Q: What does PBEsol+DMFT give for Ru₂CuAg₃ (space group Amm2, no. 38) (under biaxial strain of -1.5% in the (001) plane)?
A: The largest persistent d-electron local moment in the paramagnet is 0.814 Bohr magnetons, the maximum short-time (τ = 0) d-shell moment is 1.719 Bohr magnetons and the quasiparticle mass enhancement 1/Z is 1.750.

Task: estimate the PBEsol+DMFT result for Sn substituting for Sb (Sn_{Sb}) in ZnCoSb (space group F4̄3m, no. 216) (site fraction 1/8).
Answer: largest persistent d-electron local moment in the paramagnet 0.202 Bohr magnetons and maximum short-time (τ = 0) d-shell moment 1.332 Bohr magnetons